Within r2SCAN, Ag<sub>2</sub>Au<sub>7</sub>Zn<sub>2</sub> [P-1, no. 2] is found to have an E<sub>hull</sub> of 57 meV/atom, a cohesive energy per atom of 3.04 eV per atom, an electronic DOS g(E<sub>F</sub>) of 0.26 per eV per atom, a band value of the electronic specific heat coefficient of 6.8 mJ/(mol K²), a D<sub>calc</sub> of 15.02 g/cm³ and an E<sub>form</sub> (SOC) of -0.076 eV per atom.
MgCoRh2 [P4/mmm] was studied in r2SCAN, where its E<sub>hull</sub> equals 21 meV/atom, its cohesive energy per atom equals 4.56 eV per atom, its electronic DOS g(E<sub>F</sub>) equals 0.57 per eV per atom, its band value of the electronic specific heat coefficient equals 5.40 mJ/(mol K²) and its D<sub>calc</sub> equals 8.60 g/cm³.
Within r2SCAN, Mn<sub>2</sub>FeAl<sub>3</sub> [P4/mmm, no. 123] is found to have an E<sub>hull</sub> of 17 meV/atom, a cohesive energy per atom of 3.93 eV per atom, an electronic DOS g(E<sub>F</sub>) of 0.48 per eV per atom, a band value of the electronic specific heat coefficient of 6.78 mJ/(mol K²) and a D<sub>calc</sub> of 5.15 g/cm³.
Tb<sub>3</sub>Ir<sub>2</sub>Ge<sub>3</sub> [Cmcm, no. 63] was studied in r2SCAN (remark: 4f levels left out), where its E<sub>hull</sub> equals 3 meV/atom, its electronic DOS g(E<sub>F</sub>) equals 0.39 per eV per atom, its band value of the electronic specific heat coefficient equals 7.44 mJ/(mol K²), its D<sub>calc</sub> equals 11.09 g/cm³ and its E<sub>form</sub> (SOC) equals -1.024 eV per atom.
Within r2SCAN, Ti<sub>2</sub>Co<sub>3</sub>In [P4/mmm, no. 123] is found to have an E<sub>hull</sub> of 35 meV/atom, a cohesive energy per atom of 4.62 eV per atom, an electronic DOS g(E<sub>F</sub>) of 0.34 per eV per atom, a band value of the electronic specific heat coefficient of 4.80 mJ/(mol K²) and a D<sub>calc</sub> of 7.69 g/cm³.
ZrTi<sub>2</sub>B<sub>6</sub> [P6/mmm, no. 191] was studied in r2SCAN, where its E<sub>hull</sub> equals 39 meV/atom, its cohesive energy per atom equals 6.86 eV per atom, its electronic DOS g(E<sub>F</sub>) equals 0.11 per eV per atom, its band value of the electronic specific heat coefficient equals 2.34 mJ/(mol K²) and its D<sub>calc</sub> equals 5.07 g/cm³.
Within r2SCAN, RhIrPt6 [P4/mmm] is found to have an E<sub>hull</sub> of 51 meV/atom, a cohesive energy per atom of 5.79 eV per atom, an electronic DOS g(E<sub>F</sub>) of 1.60 per eV per atom, a band value of the electronic specific heat coefficient of 30.24 mJ/(mol K²), a D<sub>calc</sub> of 20.34 g/cm³ and an E<sub>form</sub> (SOC) of 0.034 eV per atom.
Within r2SCAN, Pd<sub>2</sub>PtB [Imm2, no. 44] is found to have an E<sub>hull</sub> of 20 meV/atom, a cohesive energy per atom of 5.26 eV per atom, an electronic DOS g(E<sub>F</sub>) of 0.35 per eV per atom, a band value of the electronic specific heat coefficient of 3.28 mJ/(mol K²), a D<sub>calc</sub> of 13.09 g/cm³ and an E<sub>form</sub> (SOC) of -0.232 eV per atom.